Calculated properties

BaCaPt₂Sn₂ (P3̄m1, trigonal) / DFT (r2SCAN) / main component Vzz of the EFG tensor at Ba: -7.12 ×10²¹ V/m² / asymmetry parameter η of the Ba EFG tensor: 0.00 / magnitude of CQ(Ba): 40.6 MHz / highest pure quadrupole resonance frequency of barium: 20.3 MHz / main component Vzz of the EFG tensor at Ca: 1.40 ×10²¹ V/m² / asymmetry parameter η of the Ca EFG tensor: 0.00
LiTaO₂F₂ (P2₁/c, monoclinic) / DFT (r2SCAN) / main component Vzz of the EFG tensor at Li: 0.053 ×10²¹ V/m² / asymmetry parameter η of the Li EFG tensor: 0.47 / magnitude of CQ(Li): 0.051 MHz / highest pure quadrupole resonance frequency of lithium: 0.026 MHz / main component Vzz of the EFG tensor at Ta: -16.8 ×10²¹ V/m² / asymmetry parameter η of the Ta EFG tensor: 0.22
Cu₃Nb(PO₄)₄ (Pm, monoclinic) / DFT (r2SCAN) / main component Vzz of the EFG tensor at Nb: 15.8 ×10²¹ V/m² / asymmetry parameter η of the Nb EFG tensor: 0.15 / magnitude of CQ(Nb): 122 MHz / highest pure quadrupole resonance frequency of niobium: 20.3 MHz
PdPt₆Sb₂ (Immm, orthorhombic) / DFT (r2SCAN) / main component Vzz of the EFG tensor at Pd: -2.22 ×10²¹ V/m² / magnitude of CQ(Pd): 35.5 MHz / highest pure quadrupole resonance frequency of palladium: 10.1 MHz / main component Vzz of the EFG tensor at Sb: -19.0 ×10²¹ V/m² / asymmetry parameter η of the Sb EFG tensor: 0.25